| crystal | symmetry | case | functional | computed band gap [eV] |
|---|---|---|---|---|
| In2Cu2O5 | No. 33 | - | HSE | 2.46 |
| AuCu | No. 164 | in the unit cell of PtAu | HSE | 0.00 |